First-principles data

| crystal | theory | remark | inverse interfacial capacitance density at fixed ionic positions [m²/F] | ΔEOT (frozen ions) [Å] |
|---|---|---|---|---|
| BaZrO₃(110) (Pm3̄m)/NiSi₂(110) (Fm3̄m) junction | r2SCAN+rVV10 | an idealized interface; this method failed its lab check | 0.9 | 0.3 |
| SrF₂(110) (Fm3̄m)/Ta(110) (Im3̄m) junction | r2SCAN+rVV10 | an idealized interface; this method failed its lab check | -1.9 | -0.7 |